Calculated properties

- RbBrF2 (space group R-3m): r2SCAN meta-GGA (remark: elastically unstable) density 3.13 g/cm³
- CuMg4Pd2 (space group R-3m, rhombohedral): r2SCAN meta-GGA electric field gradient Vzz at Pd 0.78 ×10²¹ V/m², asymmetry parameter of the electric field gradient at Pd 0.00, Pd quadrupolar coupling constant CQ (absolute value) 12.4 MHz, highest Pd NQR frequency 3.71 MHz, electric field gradient Vzz at Cu 0.69 ×10²¹ V/m², asymmetry parameter of the electric field gradient at Cu 0.00
- LaZn5 (space group P6/mmm, hexagonal): r2SCAN meta-GGA frequency of the most intense Raman mode 136 cm-1
- YCu2ScO2Se2 (space group P4mm): HSE06 hybrid DFT calculated E_gap 2.19 eV